* orthorhombic MgRu2Si (Cmcm, No. 63): r²SCAN unit cell volume (Z = 4) 226.7 Å³
* monoclinic gallium antimonate (GaSbO4) (C2/m, No. 12): MACE-MPA-0+D3(BJ) (machine-learned potential) unit cell volume (24 atoms) 302.0 Å³, volume per atom 12.58 Å³
* monoclinic Cd2Hg2S3Se (Pm, No. 6): Stillinger-Weber (force field) unit cell volume 205.5 Å³, number of formula units Z 1
* tetragonal UNiSn5 (P4/mmm, No. 123): PET-OMat-S (machine-learned potential) unit cell volume 164.2 Å³, number of formula units Z 1
* URuSb2 (P4/nmm): r²SCAN unit cell volume 183.2 Å³, number of atoms in the cell 8
* fcc titanium: GFN1-xTB (tight binding) unit cell volume (4 atoms) 73.32 Å³
* orthorhombic LaThIr2 (Pmmn, No. 59): PBE unit cell volume (Z = 2) 191.0 Å³
* hexagonal ZrNb2S6 (P6_3/mcm, No. 193): r2SCAN+rVV10 unit cell volume 369.5 Å³, number of atoms in the cell 18
* cubic KNbH3 (Pm-3m, No. 221): r²SCAN unit cell volume 61.89 Å³, number of atoms in the cell 5
* orthorhombic In(SH)S (Pmn2_1, No. 31): r2SCAN+rVV10 unit cell volume 145.0 Å³, number of atoms in the cell 8, volume per atom 18.13 Å³
* BaRaCaSO6 (F-43m): PBEsol unit cell volume 521.0 Å³, number of atoms in the cell 40
* cubic Li6NHBr2 (Fm-3m, No. 225): r2SCAN+D4 unit cell volume 581.6 Å³, number of atoms in the cell 40
* hexagonal Pt2B (P6_3/mmc, No. 194): revPBE+D3 unit cell volume 74.28 Å³, number of formula units Z 2
* rhombohedral Fe4CoGe2 (R-3m, No. 166): r²SCAN unit cell volume (hexagonal axes) 254.5 Å³, number of formula units Z 3, volume per atom 12.12 Å³
* tetragonal Zn4GeSiO8 (I-4, No. 82): PBEsol unit cell volume 328.3 Å³, number of formula units Z 2, volume per atom 11.73 Å³
* orthorhombic VFeNi6 (Cmmm, No. 65): PBEsol unit cell volume (32 atoms) 342.6 Å³
* anti-Ruddlesden–Popper Ca4Bi2O: MACE-MPA-0 (machine-learned potential) unit cell volume 383.6 Å³, number of formula units Z 2, volume per atom 27.40 Å³
* tetragonal Na2GaAlS4 (I-42m, No. 121): r²SCAN unit cell volume 319.5 Å³, number of formula units Z 2
* tetragonal Ag2BiSbSe4 (I-4m2, No. 119): r²SCAN unit cell volume (Z = 2) 391.0 Å³, volume per atom 24.44 Å³
* monoclinic Sc8Co2Al (C2/m, No. 12): r²SCAN unit cell volume (Z = 2) 463.5 Å³, volume per atom 21.07 Å³
* Mn3Fe2Ni2 (Imm2): MACE-MPA-0 (machine-learned potential) unit cell volume 159.3 Å³, number of atoms in the cell 14
* tetragonal AcPtAl (P4/nmm, No. 129): r²SCAN unit cell volume 144.4 Å³, number of formula units Z 2
* rhombohedral NaAg2InCl6 (R3, No. 146): vdW-DF3-opt2 unit cell volume (hexagonal axes, 30 atoms) 718.4 Å³
* CaLuZn (I4mm): r²SCAN unit cell volume (Z = 2) 160.2 Å³